DFT results

orthorhombic Fe2Pd7 (space group Fmmm, orthorhombic) was studied in r²SCAN, where its magnetic moment per formula unit equals 9.11 μB.
Within r²SCAN, monoclinic KCuZrTeSe2 (space group P21/m, monoclinic) is found to have a magnetic moment per formula unit of 0.00 μB.
trigonal Mo3MnSn2C2 (space group P3m1, trigonal) was studied in r²SCAN (remark: another spin order may be lower), where its magnetic moment per formula unit equals 1.52 μB.
Within r²SCAN, rhombohedral Ru3Ir3Co (space group R3m, rhombohedral) (remark: another spin order may be lower) is found to have a magnetic moment per formula unit of 1.97 μB.
monoclinic CoNi2Ir (space group Cm, monoclinic) was studied in r²SCAN, where its magnetic moment per formula unit equals 4.0 μB.
FeF2 (space group Fm-3m) was studied in GGA-PBE, where its magnetic moment per formula unit equals 0.00 μB.
Within r2SCAN+rVV10, orthorhombic BaAuInSb (space group Cmcm, orthorhombic) is found to have a magnetic moment per formula unit of 0.00 μB.
monoclinic RhCo6Ni (space group Pm, monoclinic) was studied in TPSS (remark: another spin order may be lower), where its magnetic moment per formula unit equals 11.44 μB.
Within r2SCAN+U, orthorhombic MnSO4 (manganese sulfate) (space group Cmcm, orthorhombic) is found to have a magnetic moment per formula unit of 0.00 μB.
trigonal NbMoCo4 (space group P-3m1, trigonal) was studied in HSE (remark: doubtful; another spin order may be lower), where its magnetic moment per formula unit equals 8.67 μB.
Ti2O3(OH)2·2H2O (space group P-1) was studied in r²SCAN, where its magnetic moment per formula unit equals 0.00 μB.
tetragonal ZrCo2Al (space group I4/mmm, tetragonal) was studied in r²SCAN (remark: another spin order may be lower), where its magnetic moment per formula unit equals 1.0 μB.
Within r²SCAN, PtRh2O4 (space group Pm) (remark: the magnetic order is undecided) is found to have a magnetic moment per formula unit of 0.38 μB.
Within r²SCAN, orthorhombic BaCr2Ta2O9 (space group Cmc21, orthorhombic) (remark: another spin order may be lower) is found to have a magnetic moment per formula unit of 6.01 μB.
rhombohedral AcPaO4 (space group R-3m, rhombohedral) was studied in r²SCAN, where its magnetic moment per formula unit equals 0.00 μB.
tetragonal Fe3Pd2 (space group I4/mmm, tetragonal) was studied in rMS-RPBEl, where its magnetic moment per formula unit equals 9.10 μB.
tetragonal Ti2CrGa2 (space group P4/mbm, tetragonal) was studied in r²SCAN (remark: another spin order may be lower), where its magnetic moment per formula unit equals 2.12 μB.
tetragonal Fe6PtSi (space group P4/mmm, tetragonal) was studied in GGA-PBE (remark: another spin order may be lower), where its magnetic moment per formula unit equals 14.39 μB.
AlMo6S8 (space group P1) was studied in GGA-PBEsol, where its magnetic moment per formula unit equals 0.00 μB.
Within r²SCAN, Al7C3N3 (space group P63mc) is found to have a magnetic moment per formula unit of 0.00 μB.
tetragonal CsAg2As (space group P4/nmm, tetragonal) was studied in r²SCAN, where its magnetic moment per formula unit equals 0.00 μB.
gamma-lead tetragermanate was studied in r²SCAN, where its magnetic moment per formula unit equals 0.00 μB.
monoclinic CuUBr4 (space group C2/m, monoclinic) was studied in r2SCAN+rVV10, where its magnetic moment per formula unit equals 0.00 μB.
Within GGA-PBE, trigonal NiPd (space group P-3m1, trigonal) (remark: another spin order may be lower) is found to have a magnetic moment per formula unit of 0.94 μB.
Within r2SCAN0, C15 LuRh2 (space group Fd-3m, cubic) is found to have a magnetic moment per formula unit of 0.00 μB.
tetragonal Rb2CuCoBr6 (space group I4/mmm, tetragonal) was studied in r2SCAN+rVV10, where its magnetic moment per formula unit equals 0.00 μB.
FeCoPtAu5 (space group Pmm2) was studied in HSE (remark: another spin order may be lower), where its magnetic moment per formula unit equals 5.99 μB.
orthorhombic (NH4)2InCl5·H2O (space group Pnma, orthorhombic) was studied in r2SCAN+rVV10, where its magnetic moment per formula unit equals 0.00 μB.
orthorhombic AcAlGe (space group Imma, orthorhombic) was studied in r²SCAN, where its magnetic moment per formula unit equals 0.00 μB.
Within TM, Fe4Pt3Pd2 (space group C2/m) is found to have a magnetic moment per formula unit of 14.06 μB.
Ti3Cu3Sb4 (space group P4/mmm) was studied in r2SCAN+rVV10, where its magnetic moment per formula unit equals 0.00 μB.
AgTa2O6 (space group P4/mmm) was studied in r²SCAN, where its magnetic moment per formula unit equals 1.00 μB.